Simulation summary

When monoclinic ZnHOF [#8] is calculated with DFT-r2SCAN, the highest Gamma-point phonon wavenumber of the calculated cell is 3468 cm⁻¹.

When triclinic ordered Cs$_{0.5}$Rb$_{0.5}$HSe [#1] is calculated with DFT-r2SCAN, the highest Gamma-point phonon wavenumber of the calculated cell is 2370 cm⁻¹ and the alloy formation enthalpy from the P$\bar{1}$ parent compounds CsHSe and RbHSe is 7.043 meV atom⁻¹.

When tetragonal Ag$_{4}$TiS$_{4}$ [#121] is calculated with DFT-HSE06, the highest Gamma-point phonon wavenumber of the calculated cell is 388.2 cm⁻¹.

When Pb2MgCdSn2Se6 [C2] is calculated with PET-MAD-S 1.6 (machine-learned potential), the highest Gamma-point phonon wavenumber of the calculated cell is 200.1 cm⁻¹ and the alloy formation enthalpy from the Imm2 parent compounds PbCdSnSe$_{3}$ and PbMgSnSe$_{3}$ is 0.215 meV atom⁻¹.